First-principles data

Q: What does DFT-r2SCAN give for Li2BaSiS4 in I-42m?
A: The formation energy is -1.60 eV per atom.

Task: estimate the r2SCAN+rVV10 result for Ba4OSe2S in Imma.
Answer: formation energy -2.40 eV per atom

Task: estimate the r2SCAN+U result for CaZn3Fe8O16 in C2.
Answer: formation energy -1.80 eV per atom

Task: estimate the DFT-PBEsol result for K2TiBrCl5 in I4mm.
Answer: formation energy -1.82 eV per atom

Task: estimate the r2SCAN+D4 result for LiAg2La3O6 in C2/m.
Answer: formation energy -2.57 eV per atom

Task: estimate the DFT-r2SCAN result for FrKNaAs in P-3m1.
Answer: formation energy -0.47 eV per atom

Q: What does revTPSS give for Mo2V2C3 in R3m (remark: doubtful: it includes the strain energy of another functional's geometry)?
A: The formation energy is -0.36 eV per atom.

Q: What does WC give for CaLaRhPt in Amm2 (remark: doubtful: it includes the strain energy of another functional's geometry)?
A: The formation energy is -0.78 eV per atom.

Task: estimate the SevenNet-l3i5+D3(BJ) (machine-learned potential) result for Cs2AgTlCl4F2 in I4/mmm.
Answer: formation energy -1.62 eV per atom

Q: What does MACE-MPA-0 (machine-learned potential) give for ordered Ta0.5Nb0.5CoSi in P-4m2?
A: The formation energy is -0.46 eV per atom.

Task: estimate the r2SCAN+rVV10 result for SnMoSe5 in Pca2_1.
Answer: formation energy -0.43 eV per atom

Q: What does r2SCAN+rVV10 give for Na3ErI6 in C2?
A: The formation energy is -1.51 eV per atom.

Q: What does DFT-r2SCAN give for LiAg2RuF8 in P2/m?
A: The formation energy is -1.89 eV per atom.

Task: estimate the PET-MAD-S 1.6 (machine-learned potential) result for In2Ga4AlSb7 in R3m.
Answer: formation energy -0.23 eV per atom

Task: estimate the r2SCAN+U result for La4MgTi3O12 in P-1.
Answer: formation energy -3.59 eV per atom

Q: What does DFT-r2SCAN give for ErAuO3 in P2_1/m?
A: The formation energy is -2.12 eV per atom.